Calculated properties

half-Heusler HfRhSb (F-43m)
functional: HSE06 + SOC
intrinsic thermopower at 900 K with a scattering rate proportional to the density of states: 606 uV/K

6R-CaSi2 (R-3m, No. 166)
functional: HSE06 + SOC
intrinsic thermopower at 600 K with a scattering rate proportional to the density of states: -14 uV/K
intrinsic thermopower at 900 K with a scattering rate proportional to the density of states: -11 uV/K

PtBaS2 (Cmcm, No. 63)
functional: r2SCAN + SOC
remark: The undoped crystal's own electrons and holes change the coefficient by 10 μV/K or more up to 10¹⁹ per cm³ at 300 K, up to 10²⁰ at 600 K and up to 10²⁰ at 900 K, and the second set's often at heavier doping and lower temperature too. Those values, of which some even have their sign reversed, hang on the gap, and on giving electrons and holes the same relaxation time. r2SCAN usually makes a gap too narrow. HSE06 gives these bands a gap of 0.92 eV
intrinsic thermopower at 300 K with a scattering rate proportional to the density of states: -312 uV/K
intrinsic thermopower at 600 K with a scattering rate proportional to the density of states: -120 uV/K
intrinsic thermopower at 900 K with a scattering rate proportional to the density of states: -36 uV/K

OsSi2 (C2/m, No. 12)
functional: r2SCAN + SOC
remark: The undoped crystal's own electrons and holes change the coefficient by 10 μV/K or more up to 10²⁰ per cm³ at 300 K, up to 10²⁰ at 600 K and up to 10²¹ at 900 K, and the second set's often at heavier doping and lower temperature too. Those values hang on the overlap, and on giving electrons and holes the same relaxation time. HSE06 gives these bands a gap of 0.24 eV
intrinsic thermopower at 300 K with a scattering rate proportional to the density of states: 6 uV/K
intrinsic thermopower at 600 K with a scattering rate proportional to the density of states: 16 uV/K
intrinsic thermopower at 900 K with a scattering rate proportional to the density of states: 25 uV/K

Ca3Te2S (P-3m1)
functional: HSE06 + SOC
intrinsic thermopower at 900 K with a scattering rate proportional to the density of states: 250 uV/K

InLaSe2 (Amm2, No. 38)
functional: r2SCAN + SOC
remark: The undoped crystal's own electrons and holes change the coefficient by 10 μV/K or more up to 10¹⁸ per cm³ at 300 K, up to 10¹⁹ at 600 K and up to 10²⁰ at 900 K, and the second set's often at heavier doping and lower temperature too. Those values hang on the gap, and on giving electrons and holes the same relaxation time. r2SCAN usually makes a gap too narrow. HSE06 gives these bands a gap of 0.32 eV
intrinsic thermopower at 300 K with a scattering rate proportional to the density of states: 308 uV/K
intrinsic thermopower at 600 K with a scattering rate proportional to the density of states: 188 uV/K
intrinsic thermopower at 900 K with a scattering rate proportional to the density of states: 143 uV/K

CaSc2Te4 (P2/m)
functional: HSE06 + SOC
intrinsic thermopower at 300 K with a scattering rate proportional to the density of states: 657 uV/K
intrinsic thermopower at 600 K with a scattering rate proportional to the density of states: 348 uV/K
intrinsic thermopower at 900 K with a scattering rate proportional to the density of states: 233 uV/K

SrGeSe2 (Pmc2_1, No. 26)
functional: HSE06 + SOC
intrinsic thermopower at 600 K with a scattering rate proportional to the density of states: -743 uV/K
intrinsic thermopower at 900 K with a scattering rate proportional to the density of states: -567 uV/K

TiHf2S6 (C2/m, No. 12)
functional: r2SCAN + SOC
remark: The undoped crystal's own electrons and holes change the coefficient by 10 μV/K or more up to 10¹⁸ per cm³ at 600 K and up to 10¹⁹ at 900 K, and the second set's often at heavier doping and lower temperature too. Those values hang on the gap, and on giving electrons and holes the same relaxation time. r2SCAN usually makes a gap too narrow. HSE06 gives these bands a gap of 1.28 eV
intrinsic thermopower at 600 K with a scattering rate proportional to the density of states: 255 uV/K
intrinsic thermopower at 900 K with a scattering rate proportional to the density of states: 231 uV/K

TlAlSe2 (I4/mcm)
functional: r2SCAN + SOC
remark: The undoped crystal's own electrons and holes change the coefficient by 10 μV/K or more up to 10¹⁸ per cm³ at 600 K and up to 10¹⁹ at 900 K, and the second set's often at heavier doping and lower temperature too. Those values hang on the gap, and on giving electrons and holes the same relaxation time. r2SCAN usually makes a gap too narrow. HSE06 gives these bands a gap of 0.79 eV
intrinsic thermopower at 600 K with a scattering rate proportional to the density of states: -499 uV/K
intrinsic thermopower at 900 K with a scattering rate proportional to the density of states: -347 uV/K

Sn2ZnCdSb4 (I-4, No. 82)
functional: r2SCAN + SOC
remark: The undoped crystal's own electrons and holes change the coefficient by 10 μV/K or more up to 10¹⁹ per cm³ at 300 K, up to 10¹⁹ at 600 K and up to 10²⁰ at 900 K, and the second set's often at heavier doping and lower temperature too. Those values, of which some even have their sign reversed, hang on the gap, and on giving electrons and holes the same relaxation time. r2SCAN usually makes a gap too narrow
intrinsic thermopower at 300 K with a scattering rate proportional to the density of states: -46 uV/K
intrinsic thermopower at 600 K with a scattering rate proportional to the density of states: -30 uV/K
intrinsic thermopower at 900 K with a scattering rate proportional to the density of states: -30 uV/K

BeCd2O3 (Cmc2_1, No. 36)
functional: r2SCAN + SOC
remark: The undoped crystal's own electrons and holes change the coefficient by 10 μV/K or more up to 10¹⁸ per cm³ at 900 K, and the second set's often at heavier doping and lower temperature too. Those values hang on the gap, and on giving electrons and holes the same relaxation time. r2SCAN usually makes a gap too narrow. HSE06 gives these bands a gap of 2.15 eV
intrinsic thermopower at 900 K with a scattering rate proportional to the density of states: -632 uV/K

MgBi4O8 (P-1, No. 2)
functional: r2SCAN + SOC
remark: The undoped crystal's own electrons and holes change the coefficient by 10 μV/K or more up to 10¹⁹ per cm³ at 900 K, and the second set's often at heavier doping and lower temperature too. Those values hang on the gap, and on giving electrons and holes the same relaxation time. r2SCAN usually makes a gap too narrow. HSE06 gives these bands a gap of 1.68 eV
intrinsic thermopower at 600 K with a scattering rate proportional to the density of states: -780 uV/K
intrinsic thermopower at 900 K with a scattering rate proportional to the density of states: -542 uV/K

PdFeHf2Sb2 (I-42d, No. 122)
functional: r2SCAN + SOC
remark: The undoped crystal's own electrons and holes change the coefficient by 10 μV/K or more up to 10¹⁹ per cm³ at 900 K, and the second set's often at heavier doping and lower temperature too. Those values hang on the gap, and on giving electrons and holes the same relaxation time. HSE06 gives these bands a gap of 1.20 eV
intrinsic thermopower at 600 K with a scattering rate proportional to the density of states: -682 uV/K
intrinsic thermopower at 900 K with a scattering rate proportional to the density of states: -462 uV/K

AuMgO2 (Cmmm, No. 65)
functional: HSE06 + SOC
intrinsic thermopower at 300 K with a scattering rate proportional to the density of states: 597 uV/K
intrinsic thermopower at 600 K with a scattering rate proportional to the density of states: 294 uV/K
intrinsic thermopower at 900 K with a scattering rate proportional to the density of states: 198 uV/K

Cu3POSe3 (Cm, No. 8)
functional: HSE06 + SOC
intrinsic thermopower at 600 K with a scattering rate proportional to the density of states: -828 uV/K
intrinsic thermopower at 900 K with a scattering rate proportional to the density of states: -480 uV/K

Bi2Ba4O (I4mm, No. 107)
functional: HSE06 + SOC
intrinsic thermopower at 300 K with a scattering rate proportional to the density of states: 14 uV/K

antiperovskite Ba3SnO (Pm-3m)
functional: r2SCAN + SOC
remark: The undoped crystal's own electrons and holes change the coefficient by 10 μV/K or more up to 10¹⁹ per cm³ at 300 K, up to 10²⁰ at 600 K and up to 10²⁰ at 900 K, and the second set's often at heavier doping and lower temperature too. Those values hang on the overlap, and on giving electrons and holes the same relaxation time. r2SCAN can close a real gap. HSE06 gives these bands a gap of 0.04 eV
intrinsic thermopower at 300 K with a scattering rate proportional to the density of states: 45 uV/K
intrinsic thermopower at 600 K with a scattering rate proportional to the density of states: 61 uV/K
intrinsic thermopower at 900 K with a scattering rate proportional to the density of states: 53 uV/K

SnAg2SeS2 (Cmc2_1, No. 36)
functional: r2SCAN + SOC
remark: The undoped crystal's own electrons and holes change the coefficient by 10 μV/K or more up to 10¹⁹ per cm³ at 600 K and up to 10²⁰ at 900 K, and the second set's often at heavier doping and lower temperature too. Those values, of which some even have their sign reversed, hang on the gap, and on giving electrons and holes the same relaxation time. r2SCAN usually makes a gap too narrow. HSE06 gives these bands a gap of 1.04 eV
intrinsic thermopower at 300 K with a scattering rate proportional to the density of states: -699 uV/K
intrinsic thermopower at 600 K with a scattering rate proportional to the density of states: -315 uV/K
intrinsic thermopower at 900 K with a scattering rate proportional to the density of states: -195 uV/K

Cd2Ge2AsP3 (C2, No. 5)
functional: HSE06 + SOC
intrinsic thermopower at 900 K with a scattering rate proportional to the density of states: -744 uV/K

ErTlS2 (R-3m, No. 166)
functional: r2SCAN + SOC
intrinsic thermopower at 900 K with a scattering rate proportional to the density of states: 822 uV/K

Ag2KSbS4 (I-42m, No. 121)
functional: HSE06 + SOC
intrinsic thermopower at 600 K with a scattering rate proportional to the density of states: -837 uV/K
intrinsic thermopower at 900 K with a scattering rate proportional to the density of states: -589 uV/K

Ga2GeSe (I-42d, No. 122)
functional: r2SCAN + SOC
remark: The undoped crystal's own electrons and holes change the coefficient by 10 μV/K or more up to 10¹⁸ per cm³ at 900 K, and the second set's often at heavier doping and lower temperature too. Those values hang on the gap, and on giving electrons and holes the same relaxation time. r2SCAN usually makes a gap too narrow. HSE06 gives these bands a gap of 1.14 eV
intrinsic thermopower at 600 K with a scattering rate proportional to the density of states: -582 uV/K
intrinsic thermopower at 900 K with a scattering rate proportional to the density of states: -367 uV/K

BiYO4 (I4_1/a, No. 88)
functional: r2SCAN + SOC
remark: The undoped crystal's own electrons and holes change the coefficient by 10 μV/K or more up to 10¹⁸ per cm³ at 900 K, and the second set's often at heavier doping and lower temperature too. Those values hang on the gap, and on giving electrons and holes the same relaxation time. r2SCAN usually makes a gap too narrow. HSE06 gives these bands a gap of 2.52 eV
intrinsic thermopower at 900 K with a scattering rate proportional to the density of states: -745 uV/K

Bi4RuI2 (I4/m, No. 87)
functional: r2SCAN + SOC
remark: The undoped crystal's own electrons and holes change the coefficient by 10 μV/K or more up to 10¹⁹ per cm³ at 600 K and up to 10²⁰ at 900 K, and the second set's often at heavier doping and lower temperature too. Those values, of which some even have their sign reversed, hang on the gap, and on giving electrons and holes the same relaxation time. r2SCAN usually makes a gap too narrow. HSE06 gives these bands a gap of 0.83 eV
intrinsic thermopower at 600 K with a scattering rate proportional to the density of states: -513 uV/K
intrinsic thermopower at 900 K with a scattering rate proportional to the density of states: -365 uV/K

C4H6ClCuN10 (P2/c)
functional: r2SCAN + SOC
remark: The undoped crystal's own electrons and holes change the coefficient by 10 μV/K or more up to 10¹⁸ per cm³ at 300 K, up to 10²⁰ at 600 K and up to 10²⁰ at 900 K, and the second set's often at heavier doping and lower temperature too. Those values hang on the gap, and on giving electrons and holes the same relaxation time. r2SCAN usually makes a gap too narrow. HSE06 gives these bands a gap of 1.34 eV; The holes are so heavy that they may hop rather than move in bands, which the calculation assumes
intrinsic thermopower at 300 K with a scattering rate proportional to the density of states: 268 uV/K
intrinsic thermopower at 600 K with a scattering rate proportional to the density of states: 305 uV/K
intrinsic thermopower at 900 K with a scattering rate proportional to the density of states: 237 uV/K

alpha-SnO
functional: r2SCAN + SOC
remark: The undoped crystal's own electrons and holes change the coefficient by 10 μV/K or more up to 10²⁰ per cm³ at 300 K, up to 10²⁰ at 600 K and up to 10²⁰ at 900 K, and the second set's often at heavier doping and lower temperature too. Those values, of which some even have their sign reversed, hang on the gap, and on giving electrons and holes the same relaxation time. r2SCAN usually makes a gap too narrow. HSE06 gives these bands a gap of 0.27 eV
intrinsic thermopower at 300 K with a scattering rate proportional to the density of states: -153 uV/K
intrinsic thermopower at 600 K with a scattering rate proportional to the density of states: -128 uV/K
intrinsic thermopower at 900 K with a scattering rate proportional to the density of states: -115 uV/K

Bi2Sb2Te3Se3 (R3m, No. 160)
functional: r2SCAN + SOC
remark: The undoped crystal's own electrons and holes change the coefficient by 10 μV/K or more up to 10¹⁹ per cm³ at 300 K, up to 10²⁰ at 600 K and up to 10²⁰ at 900 K, and the second set's often at heavier doping and lower temperature too. Those values hang on the gap, and on giving electrons and holes the same relaxation time. r2SCAN usually makes a gap too narrow. HSE06 gives these bands a gap of 0.06 eV
intrinsic thermopower at 600 K with a scattering rate proportional to the density of states: -119 uV/K
intrinsic thermopower at 900 K with a scattering rate proportional to the density of states: -118 uV/K

ordered In0.5Al0.5P (P-4m2, No. 115)
functional: r2SCAN + SOC
intrinsic thermopower at 900 K with a scattering rate proportional to the density of states: -373 uV/K

Ga2Sr3P4 (C2/c, No. 15)
functional: r2SCAN + SOC
intrinsic thermopower at 900 K with a scattering rate proportional to the density of states: 654 uV/K

Zr3Ni4Sb2As2 (I-42m)
functional: r2SCAN + SOC
remark: The undoped crystal's own electrons and holes change the coefficient by 10 μV/K or more up to 10¹⁸ per cm³ at 600 K and up to 10²⁰ at 900 K, and the second set's often at heavier doping and lower temperature too. Those values, of which some even have their sign reversed, hang on the gap, and on giving electrons and holes the same relaxation time. r2SCAN usually makes a gap too narrow. HSE06 gives these bands a gap of 0.75 eV
intrinsic thermopower at 300 K with a scattering rate proportional to the density of states: -899 uV/K
intrinsic thermopower at 600 K with a scattering rate proportional to the density of states: -422 uV/K
intrinsic thermopower at 900 K with a scattering rate proportional to the density of states: -286 uV/K

Ir6Sn5B2 (P-62m)
functional: r2SCAN + SOC
remark: The undoped crystal's own electrons and holes change the coefficient by 10 μV/K or more up to 10²¹ per cm³ at 300 K, up to 10²¹ at 600 K and up to 10²¹ at 900 K, and the second set's often at heavier doping and lower temperature too. Those values, of which some even have their sign reversed, hang on the overlap, and on giving electrons and holes the same relaxation time. r2SCAN can close a real gap. HSE06 gives these bands no gap
intrinsic thermopower at 300 K with a scattering rate proportional to the density of states: -5 uV/K
intrinsic thermopower at 600 K with a scattering rate proportional to the density of states: -2 uV/K
intrinsic thermopower at 900 K with a scattering rate proportional to the density of states: 3 uV/K